{"compound": "CaSiSr", "space_group": "No. 216", "method": "PET-MAD-S 1.6+D3(BJ) (machine-learned potential)", "volume of the unit cell [Å³]": 397.2, "number of formula units Z": 4}
{"compound": "BaO₆SrTi₂", "space_group": "No. 107", "method": "rigid-ion Morse (force field)", "remark": "doubtful", "unit cell volume (20 atoms) [Å³]": 249.3}
{"compound": "EuLu₆Mo₁₂O₄₈Zr", "space_group": "No. 1", "method": "r2SCAN meta-GGA", "unit-cell volume (Z = 1) [Å³]": 1362}
{"compound": "HfTiSi2", "space_group": "P21/m", "method": "PET-OMat-S (machine-learned potential)", "conventional cell volume (8 atoms) [Å³]": 129.0, "volume per atom [Å³]": 16.12}
{"compound": "Ga₇In", "space_group": "No. 139", "method": "PET-OMat-S (machine-learned potential)", "remark": "doubtful: it relaxed to a cell whose proportions differ from the given one's by over 8%", "volume of the unit cell [Å³]": 325.7, "number of formula units Z": 2}
{"compound": "SrIn2Si2", "space_group": "P4mm", "method": "DFT (PBEsol)", "cell volume V (Z = 1) [Å³]": 145.0, "volume per atom [Å³]": 29.00}
{"compound": "GeHfN₈SiSn₃", "space_group": "No. 6", "method": "DFT (PBEsol)", "unit-cell volume (14 atoms) [Å³]": 211.2}
{"compound": "LaNiP₂Pd", "space_group": "No. 119", "method": "r2SCAN-L", "volume of the conventional unit cell (Z = 2) [Å³]": 166.8}
{"compound": "Au₂Sc", "space_group": "No. 139", "method": "SevenNet-0 (machine-learned potential)", "unit cell volume (Z = 2) [Å³]": 112.8, "volume per atom [Å³]": 18.80}
{"compound": "GeSe₄Sn₃", "space_group": "No. 6", "method": "r2SCAN+rVV10", "cell volume [Å³]": 211.1, "number of atoms in the cell": 8, "volume per atom [Å³]": 26.39}
{"compound": "ZnBeCr4S8", "space_group": "F-43m", "method": "r2SCAN meta-GGA", "cell volume V (56 atoms) [Å³]": 952.6}
{"compound": "Al₂Ge₂Sr₃", "space_group": "No. 71", "method": "PET-OMat-S (machine-learned potential)", "volume of the conventional unit cell (Z = 2) [Å³]": 402.2}